DFT results

crystal, case, functional, remark, result
GeO2/Ge(001) heterojunction with Te replacing an interfacial Ge atom, 1.55×10¹⁴/cm², r²SCAN, energies inside the oxide are probably several eV too high; a lone dopant may differ; an idealized interface; this method failed its lab check, "energy relative to the main interface site (in place of Ge, in the interior of Ge) 1.58 eV; energy relative to the main interface site (in place of Ge, in the sixth atomic layer of Ge) 1.60 eV; energy relative to the main interface site (in place of Ge, in the third atomic layer of Ge) 0.83 eV; energy relative to the main interface site (in place of Ge, in the second atomic layer of Ge) 0.00 eV; energy relative to the main interface site (in place of Ge, in the first atomic layer of Ge) 1.41 eV; energy relative to the main interface site (in place of O, in the interface) 0.03 eV"
N in place of Ge or Si at the interface of SiO2 on Si0.75Ge0.25(001), 1.66×10¹⁴ per cm², r²SCAN, another sort of site lies lower; energies inside the oxide are probably several eV too high; a lone dopant may differ; an idealized interface; this method failed its lab check, "energy relative to the main interface site (in place of Ge, in the interior of Si0.75Ge0.25) 1.34 eV; energy relative to the main interface site (as an interstitial, in the interior of Si0.75Ge0.25) 1.00 eV; energy relative to the main interface site (in place of Si, in the interior of Si0.75Ge0.25) 1.39 eV; energy relative to the main interface site (in place of Ge, in the sixth atomic layer of Si0.75Ge0.25) 1.36 eV; energy relative to the main interface site (in place of Ge, in the third atomic layer of Si0.75Ge0.25) 1.41 eV; energy relative to the main interface site (in place of Ge, in the second atomic layer of Si0.75Ge0.25) 0.38 eV"
interstitial Cl atom at the GaP-on-Si(001) interface, 1.69×10¹⁴/cm², HSE, -, "energy relative to the main interface site (as an interstitial, in the interior of Si) 0.05 eV; energy relative to the main interface site (as an interstitial, in the interface) 0.00 eV; energy relative to the main interface site (as an interstitial, in the interior of GaP) 0.69 eV"
interstitial hydrogen segregated at the PtSi(110)/Si(111) interface, 1.3×10¹⁴/cm², HSE, another sort of site lies lower; a lone dopant may differ; an idealized interface; the same calculation in r2SCAN failed its lab check, "energy relative to the main interface site (as an interstitial, in the interior of Si) 1.45 eV; energy relative to the main interface site (as an interstitial, in the interface) 0.00 eV; energy relative to the main interface site (in place of Pt, in the interface) -0.20 eV; energy relative to the main interface site (as an interstitial, in the interior of PtSi) 1.22 eV"
C_As or C_P at the In0.5Al0.5As/InP(001) interface, 1.43×10¹⁴/cm², r²SCAN, -, "energy relative to the main interface site (in place of P, in the interior of InP) 0.28 eV; energy relative to the main interface site (in place of P, in the sixth atomic layer of InP) 0.27 eV; energy relative to the main interface site (in place of P, in the fourth atomic layer of InP) 0.25 eV; energy relative to the main interface site (in place of P, in the second atomic layer of InP) 0.23 eV; energy relative to the main interface site (in place of As, in the first atomic layer of In0.5Al0.5As) 0.00 eV; energy relative to the main interface site (in place of As, in the interior of In0.5Al0.5As) -0.18 eV"
"(0001)-oriented Y3Ge5 contact on (111)-oriented germanium, with boron substituted for germanium at the interface", 1.2×10¹⁴/cm², r²SCAN, an idealized interface; this method failed its lab check, "energy relative to the main interface site (in place of Ge, in the interior of Ge) 0.37 eV; energy relative to the main interface site (in place of Ge, in the sixth atomic layer of Ge) 0.20 eV; energy relative to the main interface site (in place of Ge, in the third atomic layer of Ge) 0.00 eV; energy relative to the main interface site (in place of Ge, in the second atomic layer of Ge) 0.32 eV; energy relative to the main interface site (in place of Ge, in the first atomic layer of Ge) 0.78 eV"
Ge_Ga or Ge_In at the In0.5Ga0.5P/GaAs(001) interface, 1.56×10¹⁴/cm², HSE, -, "energy relative to the main interface site (in place of Ga, in the interior of GaAs) 0.04 eV; energy relative to the main interface site (in place of Ga, in the fourth atomic layer of GaAs) 0.01 eV; energy relative to the main interface site (in place of Ga, in the second atomic layer of GaAs) 0.00 eV; energy relative to the main interface site (in place of In, in the interior of In0.5Ga0.5P) 0.10 eV"
interstitial hydrogen segregated at the MoSi2(110)/Si(111) interface, 1.95×10¹⁴/cm², HSE, the contact is strongly strained; an idealized interface; the same calculation in r2SCAN failed its lab check, "energy relative to the main interface site (as an interstitial, in the interior of Si) 1.72 eV; energy relative to the main interface site (as an interstitial, in the interface) 0.00 eV; energy relative to the main interface site (as an interstitial, in the interior of MoSi2) 1.31 eV"
Si(001)/Pt2Si(001) heterointerface with Ga atoms occupying Si sites, 1.69×10¹⁴/cm², r²SCAN, another sort of site lies lower; the contact is strongly strained; an idealized interface; this method failed its lab check, "energy relative to the main interface site (in place of Pt, in the interior of Pt2Si) 0.45 eV; energy relative to the main interface site (in place of Si, in the interior of Pt2Si) 0.56 eV"
Si0.75Ge0.25/Si(110) heterostructure with an interfacial Ge or Si atom replaced by Al, 1.19×10¹⁴/cm², r²SCAN, the alloy is an ordered stand-in, "energy relative to the main interface site (in place of Si, in the interior of Si) 0.15 eV; energy relative to the main interface site (in place of Si, in the fifth atomic layer of Si) 0.15 eV; energy relative to the main interface site (in place of Si, in the third atomic layer of Si) 0.13 eV; energy relative to the main interface site (in place of Si, in the first atomic layer of Si) 0.03 eV; energy relative to the main interface site (in place of Si, in the first atomic layer of Si0.75Ge0.25) 0.02 eV; energy relative to the main interface site (in place of Ge, in the second atomic layer of Si0.75Ge0.25) 0.02 eV"
H as an interstitial at the interface of GeO2 on Ge(001), 1.55×10¹⁴ per cm², HSE, a nearly equal site gives another shift; energies inside the insulator are largely the cost of charging the slab; an idealized interface; this method failed its lab check, "energy relative to the main interface site (as an interstitial, in the interior of Ge) 1.09 eV; energy relative to the main interface site (as an interstitial, in the interface) 0.00 eV"
interstitial Br atom at the Si0.75Ge0.25-on-Si(001) interface, 1.69×10¹⁴/cm², HSE, the alloy is an ordered stand-in, "energy relative to the main interface site (as an interstitial, in the interior of Si) 0.14 eV; energy relative to the main interface site (as an interstitial, in the interface) 0.00 eV; energy relative to the main interface site (as an interstitial, in the interior of Si0.75Ge0.25) -0.03 eV"